Li$_{2}$Nd$_{2}$Si$_{3}$ (space group Cmcm) / r2SCAN / PDOS(E$_{F}$) of neodymium 5d orbitals per eV per atom of Nd 0.26 / PDOS(E$_{F}$) of silicon 3p orbitals per eV per atom of Si 0.12
Bi(01$\bar{1}$2) [R$\bar{3}$m] on ZnSiN$_{2}$(010) [Pna2$_{1}$] / r2SCAN+rVV10 with HSE06 band edges (remark: this method failed a lab check: a barrier's change between two metals on one substrate) / E$_{c}$ − E$_{F}$ at the interface 2.37 eV / E$_{F}$ − E$_{v}$ at the interface 2.51 eV
BaGa3In (space group I4mm) / PBEsol / D(E) averaged from about 0.2 eV below to about 0.2 eV above E$_{F}$ 0.323 states/eV per atom
ScSbSe$_{2}$Te, 2D slab / r2SCAN (remark: doubtful) / ionisation energy 4.97 eV
Y$_{2}$ScAuN (space group P4/mmm) / r2SCAN (remark: metallic, and in good metals electrons carry most of the heat) / Pugh's ductility index (B/G) 1.58 / speed of sound (longitudinal) 5.23 km/s / transverse acoustic velocity 3.07 km/s / mean sound speed 3.40 km/s / characteristic Debye temperature Θ 374 K / minimum lattice thermal conductivity κ$_{min}$ 0.86 W/mK
SnCdBr2I2 (space group C2/m) / rVV10 (remark: doubtful: it relaxed to a cell whose proportions differ from the given one's by over 8%) / V/N 35.6 A^3/atom
NaMnCl$_{5}$ (space group C2/c) / HSE06 / computed direct gap E$_{g}$^dir 0.40 eV
Ta$_{2}$Nb$_{4}$C$_{5}$ (space group C2/m) / r2SCAN / density 9.86 g/cm³ / energy above the lowest-energy combination of other phases -8 meV per atom / E$_{coh}$ per atom 7.96 eV/atom / electronic density of states at the Fermi level N(E$_{F}$) 0.35 per eV per atom
MgGa$_{4}$O$_{7}$ (space group C2/c), interstitial H atom ($\mathrm{H_{i}}$), growth conditions most conducive to defect formation / r2SCAN with HSE06 band edges / defect formation energy of the +1 charge state for E$_{F}$ at the valence band edge -2.23 eV / defect formation energy of the -1 charge state for E$_{F}$ at the valence band edge 6.11 eV
V2S3 (space group R-3c), (11-20) surface, 5.6 Å film / HSE06 (remark: doubtful: a missing or small moment may come from starting with too little spin, or none) / work function φ 5.08 eV
RbAgCuBr6 (space group Cm) / r2SCAN+rVV10 / V/N 29.2 A^3/atom
Mg$_{2}$Sc$_{2}$Ti (space group I4/mmm) / r2SCAN / V/N 22.1 A^3/atom
HfIr4Sn6 (space group I-42m) / r2SCAN / reflectivity at 450 nm 47 % / reflectivity at 550 nm 39 % / reflectivity at 633 nm 40 % / reflectivity at 650 nm 41 %
SrInPuBr$_{6}$ (space group P$\bar{3}$1c) / r2SCAN+rVV10 / E(VB) − E(VB−1) in the spin channel of the valence-band maximum 0.00 eV / E$_{VBM}$ − E$_{VBM}$(opposite spin) 0.33 eV
PtIn (0001) (space group P6/mmm) / r2SCAN / E$_{surf}$ 1.07 J/m^2
α-Ga$_{2}$O$_{3}$(0001) covered by ZrNi$_{2}$Si$_{2}$ / r2SCAN with HSE06 band edges (remark: this method failed its lab check) / E$_{c}$ − E$_{F}$ at the interface 0.29 eV / E$_{F}$ − E$_{v}$ at the interface 4.34 eV
TaFe2Pt (space group I-4m2), (100) surface, 5.6 Å film / PBEsol+DMFT / largest long-lived d-shell local moment in the paramagnetic state 2.426 μB / largest equal-time local magnetic moment of any d shell 2.683 μB
PmAg$_{4}$Cd (110) (space group F$\bar{4}$3m) / r2SCAN / work function φ 4.01 eV
ScBeB$_{4}$ (space group Pbam) / r2SCAN / ⟨V$_{Bader}$⟩(Sc) 9.2 Å3 / ⟨V$_{Bader}$⟩(Be) 2.0 Å3 / ⟨V$_{Bader}$⟩(B) 9.9 Å3
MgHg$_{3}$SeTe$_{3}$ (space group R3m) / vdW-DF3-opt1 / computed band gap 0.00 eV
Ti$_{2}$Pt$_{2}$GaSb (110) (space group I$\bar{4}$2d), d$_{slab}$ = 4.3 Å / PBEsol / computed band gap 0.00 eV
BiCrF6 (space group R-3) / r2SCAN+U / linear pressure coefficient of E$_{g}$ -15.1 meV/GPa / computed bandgap volume deformation potential α$_{V}$ 0.26 eV / computed change in the smallest direct energy gap per unit volumetric strain -0.46 eV / d(log moment)/d(log volume) 0.00 / bulk modulus 17.3 GPa
LaV$_{0.125}$Ti$_{0.875}$O$_{3}$ (space group P2$_{1}$/c), substitutionally disordered alloy / HSE06 / computed band gap 1.43 eV
Pd3BiP (space group Pnma) / r2SCAN / computed E$_{g}$ (with SOC) 0.00 eV
CdSnSe$_{2}$ (space group R$\bar{3}$m) / r2SCAN / computed band gap 0.09 eV
MnPt$_{2}$Co$_{3}$ (space group C2/m), +1.5% uniaxial deformation along [010], cell otherwise fixed / PBEsol / mean distance to the closest neighbouring atom 2.578 Å / shortest Mn–X distance (X in the first shell) 2.575 Å / distance from Mn to its farthest first-shell neighbor 2.636 Å
ScSb2O4Cl (space group P4/mmm) / SCAN+rVV10 / electron band mass 0.27 m_e
Ca$_{2}$Sn$_{3}$O$_{8}$ (space group C2/m) / r2SCAN / r2SCAN-BTE phonon thermal conductivity at 300 K, maximised over all directions 12.82 W/mK
Ca5Mo2N7 (space group P-1) / r2SCAN + spin-orbit coupling (remark: The undoped crystal's own electrons and holes change the coefficient by 10 μV/K or more up to 10¹⁸ per cm³ at 900 K, and the second set's often at heavier doping and lower temperature too. Those values hang on the gap, and on giving electrons and holes the same relaxation time. r2SCAN usually makes a gap too narrow. HSE06 gives these bands a gap of 2.20 eV; The holes are so heavy that they may hop rather than move in bands, which the calculation assumes) / intrinsic Seebeck coefficient at 900 K -360 μV K⁻¹
AgMgF$_{4}$ (space group P2$_{1}$/c) / r2SCAN / net magnetic moment μ 0.00 μB/atom
Mn$_{2}$NiN (space group P6$_{3}$/mmc) / r2SCAN / E$_{f}$ -0.33 eV/atom
SrPdBr$_{5}$ (space group C2/c) / r2SCAN+rVV10 / net magnetic moment μ 0.00 μB/atom